r2SCAN+U gives AgFe$_{2}$F$_{8}$ (space group C2/m) a largest sphere-integrated spin magnetic moment of 4.03 μB.
r2SCAN+U+rVV10 gives Co$_{5}$(TeO$_{3}$)$_{4}$Cl$_{2}$ (space group C2/c) a largest sphere-integrated spin magnetic moment of 2.58 μB and a relative energy of the lowest-lying non-altermagnetic spin structure (lowest altermagnet taken as zero) of -2.0 meV per magnetic atom.